hexagonal Ta$_{4}$SnC$_{2}$As [P$\bar{6}$m2, hexagonal], ε$_{biax}$ = +1.6% in the (0001) plane; HSE06; mean density of states in a window of roughly ±0.2 eV centred on E$_{F}$ 0.258 states/eV per atom; elastic strain energy 6.783 meV atom⁻¹; mean biaxial stress (tension positive) 4.848 GPa
hexagonal SrAu$_{5}$ intermetallic [P6/mmm, hexagonal]; PBEsol (remark: doubtful); mean density of states in a window of roughly ±0.2 eV centred on E$_{F}$ 0.396 states/eV per atom
orthorhombic Mo$_{2}$NiRh intermetallic [Pmm2, orthorhombic], same cell size and shape as Mo$_{2}$IrRh; mBEEF; mean density of states in a window of roughly ±0.2 eV centred on E$_{F}$ 0.788 states/eV per atom; average band velocity magnitude at E$_{F}$ 3.885 10⁵ m/s
cubic SrAg$_{4}$In intermetallic [F$\bar{4}$3m, cubic], same cell size and shape as SrPt$_{4}$In; rSCAN; mean density of states in a window of roughly ±0.2 eV centred on E$_{F}$ 0.408 states/eV per atom
Cu3Au-type PtCu$_{3}$; LDA; mean density of states in a window of roughly ±0.2 eV centred on E$_{F}$ 0.487 states/eV per atom; average band velocity magnitude at E$_{F}$ 5.579 10⁵ m/s
rhombohedral Ge$_{2}$S$_{3}$ [R$\bar{3}$, rhombohedral]; LDA (remark: doubtful: it relaxed to a cell whose proportions differ from the given one's by over 8%); mean density of states in a window of roughly ±0.2 eV centred on E$_{F}$ 0.271 states/eV per atom; Voigt–Reuss–Hill shear modulus 22.27 GPa; Young's modulus E in the Hill approximation 59.18 GPa; elastic tensor component C$_{11}$ 99.76 GPa; elastic tensor component C$_{12}$ 61.88 GPa; elastic tensor component C$_{13}$ 37.96 GPa [observed: Ge2S3 (amorphous): shear modulus 10.46 GPa (glass, listed for glass transition range)]
cubic InMgBi intermetallic [F$\bar{4}$3m, cubic], under 3 GPa pressure; TASK; mean density of states in a window of roughly ±0.2 eV centred on E$_{F}$ 0.276 states/eV per atom; average band velocity magnitude at E$_{F}$ 7.343 10⁵ m/s
tetragonal ZrVSb (zirconium vanadium antimonide) [I4/mmm, tetragonal]; AM05; mean density of states in a window of roughly ±0.2 eV centred on E$_{F}$ 0.646 states/eV per atom
L1₁-ordered PtCu, under 3 GPa pressure; r²SCAN; mean density of states in a window of roughly ±0.2 eV centred on E$_{F}$ 0.387 states/eV per atom; average band velocity magnitude at E$_{F}$ 8.059 10⁵ m/s
orthorhombic ScFeC$_{2}$ (scandium iron carbide) [Amm2, orthorhombic]; HSE06; mean density of states in a window of roughly ±0.2 eV centred on E$_{F}$ 0.263 states/eV per atom; spin polarization P close to the Fermi level -46.19 %; largest local magnetic moment (spin contribution) 2.033 Bohr magnetons
orthorhombic Cu$_{3}$Si (copper silicide) [Cmmm, orthorhombic]; LDA; mean density of states in a window of roughly ±0.2 eV centred on E$_{F}$ 0.259 states/eV per atom; average band velocity magnitude at E$_{F}$ 9.465 10⁵ m/s
orthorhombic Au$_{2}$AgZn intermetallic [Cmmm, orthorhombic]; HSE06; mean density of states in a window of roughly ±0.2 eV centred on E$_{F}$ 0.203 states/eV per atom; average band velocity magnitude at E$_{F}$ 12.61 10⁵ m/s